AgI (Cmme); r2SCAN+D3(BJ) (remark: doubtful: it relaxed to a cell whose proportions differ from the given one's by over 8%); volume of the conventional unit cell 278.8 Å³; number of formula units Z 4; volume per atom 34.85 Å³
intermetallic SrGa4 (I4/mmm); PET-OMAD-S (machine-learned potential); conventional cell volume 205.5 Å³; number of formula units Z 2
PdPt3S4 (Cmmm); r2SCAN meta-GGA; cell volume V 299.5 Å³; number of atoms in the cell 16
cadmium zinc selenide (Cd3Zn2Se5) (Cm); r2SCAN+D3(BJ)-ATM; cell volume 517.9 Å³; number of formula units Z 2
omega-tantalum; EAM (force field); cell volume V 52.28 Å³; number of atoms in the cell 3
cesium iodate (R3m); r2SCAN meta-GGA; volume of the unit cell (hexagonal axes) 309.2 Å³; number of formula units Z 3
PbSi3C2Ge2 (P3m1); GFN1-xTB (tight binding); volume of the unit cell 138.7 Å³; number of formula units Z 1; volume per atom 17.34 Å³
Mg2Sb3As (C2); SCAN; volume of the conventional unit cell 346.8 Å³; number of formula units Z 2